Simulation summary

Ra3SrSe4 (Cmmm) was studied in PET-MAD-S 1.6 (machine-learned potential) (remark: without LO-TO splitting), where its top zone-centre optical mode equals 155 1/cm.

BaAg2MnV2O8 (P-3) was studied in r2SCAN+U, where its absolute value of the nuclear quadrupole coupling constant of vanadium equals 0.234 MHz and its highest-frequency V NQR line equals 0.050 MHz.

the Ga0.6875Al0.3125N/Ga0.125Al0.875N heterojunction on a (0001) GaN substrate was studied in HSE06 with spin–orbit coupling, where its conduction band offset (Ga0.125Al0.875N relative to Ga0.6875Al0.3125N) equals 0.764 eV, its computed band gap E_g of Ga0.6875Al0.3125N equals 3.795 eV and its computed band gap E_g of Ga0.125Al0.875N equals 4.799 eV.

Y2Pt4Ga3Sn (P-4m2) was studied in r2SCAN, where its volume per atom equals 18.9 Å3/atom.

CsBiCuBr6 (P1) was studied in r2SCAN+U+rVV10, where its magnetic moment on the copper atom equals 0.46 μB.

the cubic zinc gallate (110)/cubic lithium hydride (100) heterojunction was studied in r2SCAN+rVV10 with HSE06 band edges, where its valence band offset (ZnGa2O4 relative to LiH) equals -1.56 eV and its conduction band offset (ZnGa2O4 relative to LiH) equals -1.10 eV.

Within HSE06, the complex formed by a B-for-Si substitution and a missing O atom (BSi–VO) in sinoite (disilicon dinitride oxide) is found to have a (0/1+) CTL above the VBM of 2.82 eV, a (0/1+) CTL below the CBM of 3.78 eV, a (1-/0) CTL above the VBM of 3.91 eV and a (1-/0) CTL below the CBM of 2.70 eV.

Mg3HgTe4 (I-42m) was studied in HSE06, where its computed smallest direct gap equals 2.28 eV and its computed band gap with SOC equals 2.00 eV.

LiSrCaMg2ScN4 (P21/m) was studied in an estimate of Ce³⁺'s light (r2SCAN+U ΔSCF and a learned potential's force constants, scaled to measurement), where its estimated Ce³⁺ 5d→4f emission energy equals 1.46 eV.

Within PBEsol, PbTiO3 (Amm2) is found to have an electron effective mass m* of 0.81 mₑ.

The (010) facet of MgPtPd4 (Cmmm) (17.4 Å slab) was studied in r2SCAN, where its electronic density of states near the Fermi level (within about 0.2 eV) equals 1.012 states/eV per atom.

Within rVV10, the (101) facet of Ni2TlSe2 (I4/mmm) (7.3 Å slab) is found to have an electronic density of states near the Fermi level (within about 0.2 eV) of 0.950 states/eV per atom.

A H interstitial (H_i) in trirutile-type lithium hexafluorogermanate (growth conditions giving the lowest defect formation energy) was studied in r2SCAN with HSE06 band edges, where its E_form (E_F at midgap) equals 1.24 eV.

Within r2SCAN+rVV10, non-crystalline SiYAlON (29.6 at.% Si, 5.1 at.% Y, 1.8 at.% Al, 51.4 at.% O and 12.1 at.% N) (remark: a learned potential made the glass) is found to have a mean Z*_Al of 2.63 e, a mean Z*_N of -2.14 e, a mean Z*_O of -1.80 e, a mean Z*_Si of 3.23 e and a mean Z*_Y of 3.51 e.

W2Ru (Cmmm) was studied in HSE06, where its volume per atom equals 15.1 Å3/atom.

Within PBEsol, La2SbTe (Imma) is found to have a formation enthalpy of -1.46 eV atom⁻¹.

Within HSE06 with spin–orbit coupling, positive charge carriers (holes) in barium tetragermanate (BaGe4O9) (P321) is found to have a thermoelectric power at room temperature and a carrier density of 1e+18 cm⁻³ of 753 μV/K, a thermoelectric power at room temperature and a carrier density of 1e+19 cm⁻³ of 555 μV/K, a thermoelectric power at room temperature and a carrier density of 1e+20 cm⁻³ of 358 μV/K and a thermoelectric power at room temperature and a carrier density of 1e+21 cm⁻³ of 166 μV/K.

Within HSE06, BaLaS2F (P4/nmm) is found to have a computed smallest direct gap of 1.24 eV and a computed band gap with SOC of 1.19 eV.

Within r2SCAN, CaIn(BO3)2 (R-3) is found to have a T_ord (mean field) of 161 K and a Θ_CW of 161 K.

Within r2SCAN+rVV10 with HSE06 band edges, a Sn-for-Bi substitution (SnBi) in Bi2MgSe4 (R-3m) (remark: further charges may be stable) is found to have a spectral width of the emission at room temperature (e⁻ capture, initial q = 0) of 0.32 eV.

ScIr2Ga2 (P4/mbm) was studied in r2SCAN, where its magnetization equals 0.041 T and its spin polarisation at the Fermi level equals 16 %.

Within r2SCAN, the (101) facet of Zr2Ni2InSb (I-42d) (Ni termination above ZrSb, from the bulk band edges) is found to have a surface electron affinity (EA) of 3.65 eV.

MnTa2F12 (P-1) was studied in r2SCAN+U+rVV10, where its second-order elastic constant C11 equals 35.3 GPa, its second-order elastic constant C12 equals 11.3 GPa, its second-order elastic constant C13 equals 11.9 GPa, its second-order elastic constant C22 equals 49.6 GPa, its second-order elastic constant C23 equals 18.1 GPa and its second-order elastic constant C33 equals 36.7 GPa.

Within PBEsol, Zr2Ir (I4/mcm) (+3% shear, axes [100] and [001]) is found to have a minimum optical phonon frequency ω_min at the Γ point (imaginary modes negative) of 73.63 1/cm.